First-principles data

Q: What does r²SCAN give for TiMo₃B₄ (#38)?
A: The net magnetic moment per formula unit is 0.00 μB.

Q: What does r²SCAN give for Ta₆FeNi₂ (#140)?
A: The total spin moment per formula unit is 0.00 μB.

Task: estimate the r2SCAN+U result for CrVO₃ (#62).
Answer: magnetic moment per formula unit 5.0 μB

Q: What does r2SCAN+rVV10 give for Ca₇Bi₃O₂ (#65)?
A: The magnetic moment per formula unit is 0.00 μB.

Task: estimate the vdW-DF3-opt2 result for vacancy-ordered double perovskite rubidium hexabromostannate.
Answer: magnetic moment per formula unit 0.00 μB

Q: What does r2SCAN+rVV10 give for SrMo₂O₅(SeO₃)₂ (#2)?
A: The total magnetic moment per formula unit is 0.00 μB.

Task: estimate the PBEsol+SOC result for full-Heusler FeCo₂In.
Answer: net magnetic moment 5.11 μB per formula unit

Q: What does HSE06 give for Cs₂CuMoCl₆ (#225)?
A: The net moment is 0.00 μB/formula unit.

Task: estimate the r2SCAN+U result for NiPtGeO5 (P21/c) (remark: the magnetic order is undecided).
Answer: magnetic moment 2.0 μB/formula unit

Q: What does vdW-DF-cx give for TiSi₃S₈ (#81)?
A: The total spin moment is 0.00 μB/formula unit.

Q: What does r²SCAN give for BeSiS3 (C2221)?
A: The magnetic moment is 0.00 μB/formula unit.

Task: estimate the AM05 result for TiNiCo₂ (#123).
Answer: magnetic moment per formula unit 1.64 μB

Q: What does PBEsol give for GdAuZn₂Ga (#119) (remark: another spin order may be lower)?
A: The net magnetic moment per formula unit is 7.20 μB.

Q: What does r²SCAN give for NdMnGe3 (Cm) (remark: 4f moments left out)?
A: The magnetic moment is 0.00 μB per formula unit.

Q: What does PBEsol give for Ta₃VC₄ (#221)?
A: The magnetic moment per formula unit is 0.00 μB.

Q: What does LDA give for Bi2Ge2Te5 (P-3m1)?
A: The magnetic moment is 0.00 μB/formula unit.

Task: estimate the r²SCAN result for Zr3AlN (Cmcm).
Answer: magnetic moment 0.00 μB per formula unit

Q: What does r²SCAN give for BiRhO3 (Pnma)?
A: The total magnetic moment per formula unit is 0.00 μB.

Task: estimate the r²SCAN result for ScTi3S6 (P1) (remark: the magnetic order is undecided).
Answer: net magnetic moment 0.00 μB/formula unit

Task: estimate the r²SCAN result for BaSrCrO₄ (#33) (remark: another spin order may be lower).
Answer: total magnetic moment 2.00 μB per formula unit

Task: estimate the PBEsol result for CrRuIrGa (#216) (remark: not the ground state).
Answer: net magnetic moment 2.04 μB/formula unit

Task: estimate the r2SCAN+rVV10 result for Mg₂InO₂(BO₃) (#55).
Answer: net magnetic moment 0.00 μB per formula unit

Task: estimate the r²SCAN result for Sc3WN5 (R-3m).
Answer: net magnetic moment 0.00 μB per formula unit

Q: What does PBEsol give for Re₃Fe₃AlGa (#69) (remark: another spin order may be lower)?
A: The magnetic moment is 5.29 μB per formula unit.